Computed values

rhombohedral Ca2Bi2TeCl5 (space group No. 160) was studied in r2SCAN+rVV10, where its volume of the unit cell (hexagonal axes, 60 atoms) equals 1804 Å³. Within r2SCAN+rVV10, L12-ordered CoPt3 is found to have a volume of the unit cell (4 atoms) of 57.32 Å³. rhombohedral CsLiNb2S6 (space group No. 155) was studied in DFT-PBEsol, where its conventional cell volume (hexagonal axes) equals 636.0 Å³, its number of formula units Z equals 3 and its volume per atom equals 21.20 Å³. FeIr2Zn (space group P4/mmm) was studied in SOGGA (remark: not the ground state), where its unit cell volume equals 51.62 Å³ and its number of formula units Z equals 1. monoclinic In2SiGeO7 (space group No. 8) was studied in SevenNet-l3i5+D3(BJ) (machine-learned potential), where its unit-cell volume equals 278.8 Å³ and its number of formula units Z equals 2. Within DFT-r2SCAN, monoclinic PNO (space group No. 9) is found to have a volume of the unit cell of 150.1 Å³, a number of formula units Z of 4 and a volume per atom of 12.51 Å³. Within DFT-PBEsol, β-plumbic oxide is found to have a unit cell volume of 85.18 Å³ and a number of formula units Z of 2. cubic MgNiSc4O8 (space group No. 216) was studied in PET-OMat-S (machine-learned potential), where its cell volume V (Z = 4) equals 685.6 Å³. Within r2SCAN+rVV10, cubic cadmium hexafluorozirconate (CdZrF6) (space group No. 225) is found to have a conventional cell volume of 601.1 Å³ and a number of formula units Z of 4. monoclinic HfZrBr8 (space group No. 3) was studied in PBE+D3(BJ), where its unit cell volume equals 321.9 Å³, its number of formula units Z equals 1 and its volume per atom equals 32.19 Å³. Within BEEF-vdW, monoclinic Ag2HgSnS3Se (space group No. 8) is found to have a unit cell volume of 433.8 Å³, a number of atoms in the cell of 16 and a volume per atom of 27.12 Å³. BaLa2Ag (space group P4mm) was studied in DFT-r2SCAN, where its unit cell volume equals 147.5 Å³ and its number of formula units Z equals 1.